Calculated properties

We ran HISS on SnPdTi6 (space group Pm-3) and found that its conventional cell volume is 133.7 Å³ and its number of atoms in the cell is 8. We ran optPBE-vdW on PdZrGeSi (space group Pmn2_1) and found that its conventional cell volume (8 atoms) is 138.2 Å³. When Ni8MnAlO14B2 (space group Pm) is calculated with HSE06, the conventional cell volume is 238.7 Å³ and the number of atoms in the cell is 26. When TiHfSi2O8 (space group P2) is calculated with MACE-MPA-0+D3(BJ) (machine-learned potential), the conventional cell volume (12 atoms) is 126.5 Å³. When SrTi3O7 (space group C2/c) is calculated with r²SCAN, the conventional cell volume is 1037 Å³ and the number of formula units Z is 8. When AuCa2AsO6 (space group C2/m) is calculated with PBEsol, the conventional cell volume is 245.8 Å³ and the number of formula units Z is 2. When HfSi2O6 (space group C222) is calculated with PBE, the conventional cell volume (Z = 2) is 310.1 Å³. We ran BEEF-vdW on CuIrScMg (space group F-43m) and found that its conventional cell volume (Z = 4) is 262.5 Å³ and its volume per atom is 16.41 Å³. When OsLiO3 (space group Im-3) is calculated with r²SCAN, the conventional cell volume is 401.2 Å³ and the number of atoms in the cell is 40. When Al2Mg6Sr (space group P4/mmm) is calculated with vdW-DF-cx, the conventional cell volume is 220.2 Å³ and the number of atoms in the cell is 9. When Hg3Cd3S2Se4 (space group P1) is calculated with PBEsol, the conventional cell volume is 327.3 Å³ and the number of atoms in the cell is 12. When Ge3S2Se3Te (space group P3m1) is calculated with r²SCAN+rVV10, the conventional cell volume is 202.8 Å³ and the number of formula units Z is 1. We ran LDA on CSi2 (space group I4_1/amd) and found that its conventional cell volume (12 atoms) is 153.3 Å³. We ran MACE-MPA-0 (machine-learned potential) on Ag2TiS2Te (space group Cmc21) and found that its conventional cell volume (Z = 4) is 632.5 Å³. We ran vdW-DF-cx on δ′-NbN (space group P63/mmc) and found that its conventional cell volume (Z = 2) is 42.34 Å³. We ran r²SCAN on NiY5Se4 (space group I4/m) and found that its conventional cell volume (Z = 2) is 478.2 Å³.